Simulation summary

revTPSS predicts that Pb4SO3 (space group #215) has a mean atomic volume of 24 Å³ per atom.
r2SCAN predicts that La6PdSn2 (space group P-62m) has a mean atomic volume of 32 Å³ per atom.